* sodium gallate [I-42d, No. 122]: HSE06 net magnetization 0.00 Bohr magnetons per atom
* silicon dibromide [Pnma, No. 62]: r2SCAN+D4 net magnetization 0.00 Bohr magnetons per atom